Crystal & Space group & Method & Result \\
\hline
C$_{13}$H$_{19}$ClO$_{3}$ & P$\bar{1}$ & r²SCAN+rVV10 & average volume of carbon atoms by Bader partitioning 7.4 Å³; average volume of hydrogen atoms by Bader partitioning 5.9 Å³; average volume of oxygen atoms by Bader partitioning 16.7 Å³; average volume of chlorine atoms by Bader partitioning 28.7 Å³ \\
BaCaVF7 & P21/c & r²SCAN+U & average volume of barium atoms by Bader partitioning 24.0 Å³; average volume of calcium atoms by Bader partitioning 11.6 Å³; average volume of vanadium atoms by Bader partitioning 7.8 Å³; average volume of fluorine atoms by Bader partitioning 14.2 Å³ \\
Y3Os & Pnma & r²SCAN & average volume of yttrium atoms by Bader partitioning 21.8 Å³; average volume of osmium atoms by Bader partitioning 41.9 Å³ \\
MnNiSb$_{4}$ & P2/m & r²SCAN & average volume of manganese atoms by Bader partitioning 13.8 Å³; average volume of nickel atoms by Bader partitioning 13.9 Å³; average volume of antimony atoms by Bader partitioning 27.0 Å³ \\